LDA run on Ge₂Bi₂S₅ (P-3m1, trigonal) finished: calculated band gap = 0.48 eV
r2SCAN with HSE06 band edges run on NaZnP (P4/nmm, tetragonal), lithium on the zinc site, in the growth that favours it most finished: formation energy with Fermi level at valence band top (charge 0) = 0.23 eV, formation energy with Fermi level at valence band top (charge -1) = 0.26 eV